Cs3Ca2I2Cl5 [I4/mmm] by r²SCAN+rVV10 → shortest Ca–Cl bond length 2.69 Å, shortest Ca–I bond length 3.11 Å, shortest Cs–Cl bond length 3.68 Å
Zr8Fe2Ni [C2/m] by r2SCAN → shortest Zr–Fe bond length 2.31 Å, shortest Zr–Ni bond length 2.68 Å
Y3TaPt12 [P4/mmm] by r2SCAN → Pt–Pt nearest-neighbor distance 2.76 Å, shortest Ta–Pt bond length 2.76 Å, shortest Y–Pt bond length 2.86 Å
ErCuIn [P-62m] by r2SCAN → shortest Cu–In bond length 2.70 Å, shortest Er–Cu bond length 2.95 Å
SrNiRhGa2 [I-4m2] by r2SCAN → shortest Ni–Ga bond length 2.42 Å, shortest Rh–Ga bond length 2.42 Å, shortest Sr–Ga bond length 3.28 Å
PbB5O7F3 [Cmc21] by r2SCAN → shortest B–O bond length 1.36 Å, shortest B–F bond length 1.41 Å, shortest Pb–F bond length 2.45 Å
CrV16O41 [Pmm2] by r²SCAN+U+rVV10 → shortest Cr–O bond length 1.55 Å, shortest V–O bond length 1.57 Å
DyRh3C [Pm-3m] by r2SCAN → shortest Rh–C bond length 2.07 Å, shortest Dy–Rh bond length 2.93 Å
BiCmBr6 [C2] by r²SCAN+rVV10 → nearest-neighbour distance d(Cm–Br) 2.86 Å, shortest Bi–Br bond length 2.87 Å
CsBaNp2O7 [P4/mmm] by r2SCAN → shortest Np–O bond length 1.86 Å, shortest Ba–O bond length 2.88 Å, shortest Cs–O bond length 3.38 Å
GaPSe4 [C2221] by r²SCAN+rVV10 → shortest P–Se bond length 2.20 Å, shortest Ga–Se bond length 2.40 Å
copper antimony disulfide [Pnma] by r²SCAN+rVV10 → shortest Cu–S bond length 2.25 Å, shortest Sb–S bond length 2.57 Å
HfSnF6 [C2/m] by r2SCAN → shortest Hf–F bond length 2.00 Å, shortest Sn–F bond length 2.40 Å
magnesium hexafluorogermanate [P312] by r2SCAN → shortest Ge–F bond length 1.80 Å, shortest Mg–F bond length 2.00 Å
KLiCeSe3 [P21/m] by r²SCAN+rVV10 → shortest Li–Se bond length 2.53 Å, shortest Ce–Se bond length 2.76 Å, shortest K–Se bond length 3.38 Å
Ni2Pd3Pt3 [Immm] by r2SCAN → shortest Ni–Pt bond length 2.57 Å, shortest Ni–Pd bond length 2.59 Å, shortest Pd–Pt bond length 2.74 Å
Ce3BeCrS7 [P63] by r2SCAN → shortest Be–S bond length 2.10 Å, shortest Cr–S bond length 2.42 Å, shortest Ce–S bond length 2.77 Å
ZrV8W3 [P3m1] by r2SCAN → V–V nearest-neighbor distance 2.44 Å, shortest V–W bond length 2.81 Å, shortest Zr–V bond length 2.93 Å
NbCo6Ga5 [Cmmm] by r2SCAN → shortest Co–Ga bond length 2.49 Å, shortest Nb–Co bond length 2.54 Å
Pb2MnReO6 [I4mm] by r²SCAN+U → shortest Re–O bond length 1.77 Å, shortest Mn–O bond length 2.01 Å, shortest Pb–O bond length 2.46 Å
BaTi2P2O [P4/mmm] by r2SCAN → shortest Ti–O bond length 2.00 Å, shortest Ti–P bond length 2.61 Å, shortest Ba–P bond length 3.40 Å
Tl6Si2O7 [P-3] by r2SCAN → shortest Si–O bond length 1.63 Å, shortest Tl–O bond length 2.42 Å
Pd2SnO6 [C2/m] by r²SCAN+rVV10 → shortest Pd–O bond length 2.00 Å, shortest Sn–O bond length 2.07 Å
apatite-type Pb5(PO4)3I by r2SCAN → shortest P–O bond length 1.53 Å, shortest Pb–O bond length 2.36 Å, shortest Pb–I bond length 3.33 Å